When IrSbTe [P2_13] is calculated with DFT-r2SCAN (remark: signs depend on the cell's orientation), the electro-optic coefficient r41 is 0.43 pm/V.